Calculated properties

trigonal Fe2Mn3Pt intermetallic (space group P-3m1), (0001) biaxial strain, ε = -3.6%
functional: revTPSS
density of states within about 0.2 eV of the Fermi level: 0.701 states/eV per atom
spin polarisation near the Fermi level: 75.02 %
largest spin moment on one atom: 2.717 μB

AgAu8Ga6 (space group R-3)
functional: r2SCAN
field gradient Vzz (Ag): 4.20 ×10²¹ V/m²
field gradient's asymmetry (Ag): 0.00
field gradient Vzz (Ga): -1.44 ×10²¹ V/m²
field gradient's asymmetry (Ga): 0.82
quadrupole coupling size (Ga): 5.97 MHz
highest NQR line (Ga): 3.31 MHz

Y2VSbO8 (space group I-4m2)
functional: r2SCAN
lowest optical phonon at the zone centre (negative if imaginary): 80.66 cm⁻¹
mean lattice thermal conductivity at 300 K: 3.999 W/(m K)
lattice thermal conductivity along the c axis at 300 K: 4.387 W/(m K)

orthorhombic Mo3Ir2Cu3 intermetallic (space group Amm2)
functional: LDA
calculated band gap: 0.00 eV

CsTl2F7 (space group Cmmm)
functional: HSE06
calculated band gap: 3.88 eV

cubic La4IrGa12 intermetallic (space group Im-3m)
functional: r2SCAN
nearest neighbours (Ir–Ga): 2.59 Å
nearest neighbours (Ga–Ga): 2.88 Å
nearest neighbours (La–Ga): 3.13 Å

monoclinic AgSbS2 (space group C2/c), Eu replacing Ag, Wyckoff 4e, x = 0, y = 0.49, z = 0.25
functional: r2SCAN with HSE06 band edges
remark: further charges may be stable
unpaired electrons (charge +1): 7
unpaired electrons (charge 0): 8

Th3P4-type La3S4
functional: phonons alone in r2SCAN, at 300 K
mean free path of electrons at 300 K in r2SCAN: 0.8 nm